YSnSbO6 in Pna21
functional: DFT-HSE06
volume of the unit cell (36 atoms): 441.4 Å³

RuIrCo in Pmm2, no. 25
functional: DFT-PBEsol
cell volume V (Z = 2): 75.52 Å³

tetragonal dimolybdenum nitride
functional: CHGNet 0.3.0 (machine-learned potential)
cell volume V (Z = 4): 146.4 Å³
volume per atom: 12.20 Å³

Pb<sub>2</sub>MgGeS<sub>4</sub> in Pmm2, no. 25
functional: DFT-HSE06
unit cell volume: 182.1 Å³
number of atoms in the cell: 8
volume per atom: 22.76 Å³

selenium trioxide in Ama2, no. 40
functional: r2SCAN+rVV10
unit cell volume: 226.4 Å³
number of formula units Z: 4

TaCr<sub>2</sub> in Fd-3m, no. 227
functional: DFT-PBEsol
unit-cell volume (24 atoms): 322.4 Å³

YCu<sub>2</sub>Sb in P6<sub>3</sub>/mmc, no. 194
functional: DFT-PBEsol
volume of the conventional unit cell (8 atoms): 145.4 Å³

ZrWGe<sub>2</sub>Si<sub>2</sub> in Amm2, no. 38
functional: PET-OMAD-S (machine-learned potential)
volume of the conventional unit cell (12 atoms): 185.0 Å³

TaRuCo in P6<sub>3</sub>/mmc, no. 194
functional: PET-OMat-S (machine-learned potential)
cell volume (6 atoms): 83.38 Å³
volume per atom: 13.90 Å³

TiPtCoAl in F-43m
functional: DFT (LDA)
remark: not the ground state; doubtful
unit-cell volume (16 atoms): 212.2 Å³
volume per atom: 13.26 Å³

Si<sub>2</sub>C<sub>3</sub> in C2/m, no. 12
functional: Tersoff (force field)
remark: doubtful: it relaxed to a cell whose proportions differ from the given one's by over 8%
cell volume V: 190.7 Å³
number of formula units Z: 4

Ga<sub>3</sub>AlN<sub>3</sub>P in P3m1, no. 156
functional: optB86b-vdW
unit cell volume (Z = 1): 107.4 Å³

antifluorite magnesium plumbide
functional: PET-OMat (a learned potential that was trained on PBE), at its own relaxed structure and not DFT's
cell volume V: 330.4 Å³
number of formula units Z: 4
volume per atom: 27.53 Å³

thiospinel CuRh<sub>2</sub>S<sub>4</sub>
functional: revPBE+D3
unit cell volume: 911.7 Å³
number of atoms in the cell: 56

SrLaCuO<sub>4</sub> in Cmmm, no. 65
functional: DFT-PBEsol
unit-cell volume: 362.2 Å³
number of formula units Z: 4

TaNbW<sub>2</sub>Co<sub>12</sub> in Fmm2, no. 42
functional: DFT-r2SCAN
remark: doubtful
unit-cell volume: 759.1 Å³
number of formula units Z: 4

SiGe3 in P3m1
functional: DFT (LDA)
volume of the conventional unit cell: 169.4 Å³
number of formula units Z: 2

Cs2NaRhBr6 in P-3m1
functional: r2SCAN+rVV10
cell volume V (10 atoms): 320.6 Å³

Ta<sub>5</sub>Mo<sub>3</sub> in Cmmm, no. 65
functional: SevenNet-0 (machine-learned potential)
conventional cell volume: 277.0 Å³
number of atoms in the cell: 16
volume per atom: 17.31 Å³

Dy<sub>2</sub>RePt<sub>3</sub>Si<sub>4</sub> in P-4m2, no. 115
functional: HSE12
unit cell volume: 169.4 Å³
number of formula units Z: 1

Rb2MnBr6 in Fm-3m
functional: r2SCAN+U+rVV10
cell volume (Z = 4): 1091 Å³
volume per atom: 30.31 Å³

NbAt<sub>4</sub> in C2/m, no. 12
functional: r2SCAN+rVV10
unit cell volume: 776.6 Å³
number of formula units Z: 4

HfNF in R-3m
functional: DFT-HSE06
volume of the conventional unit cell (hexagonal axes, Z = 6): 208.1 Å³

BaMgN12 in F222
functional: PBEsol+D3
unit cell volume: 771.3 Å³
number of atoms in the cell: 56

Y<sub>3</sub>HfP<sub>4</sub> in Cmmm, no. 65
functional: DFT-r2SCAN
volume of the conventional unit cell: 341.9 Å³
number of formula units Z: 2
volume per atom: 21.37 Å³

AgRuNi<sub>2</sub>C in P4/mmm, no. 123
functional: DFT-PBEsol
unit cell volume: 57.90 Å³
number of atoms in the cell: 5

InSbSe<sub>3</sub> in C2/m, no. 12
functional: r2SCAN+rVV10
volume of the conventional unit cell: 536.6 Å³
number of formula units Z: 4
volume per atom: 26.83 Å³

Y<sub>3</sub>Mg<sub>3</sub>RhGa<sub>2</sub> in P-62m, no. 189
functional: DFT-r2SCAN
cell volume: 197.9 Å³
number of formula units Z: 1

Co<sub>2</sub>NiPtCu<sub>6</sub> in Pm, no. 6
functional: DFT-PBEsol
volume of the conventional unit cell: 115.0 Å³
number of atoms in the cell: 10

La<sub>4</sub>SnBi<sub>2</sub>Te in I-4m2, no. 119
functional: r2SCAN+rVV10
volume of the conventional unit cell: 568.2 Å³
number of formula units Z: 2

Nd<sub>2</sub>Cu<sub>2</sub>Cd in Cmmm, no. 65
functional: DFT-r2SCAN
unit cell volume: 229.8 Å³
number of formula units Z: 2

K<sub>2</sub>ZnTiO<sub>4</sub> in I-4, no. 82
functional: r2SCANh
unit cell volume (Z = 2): 253.3 Å³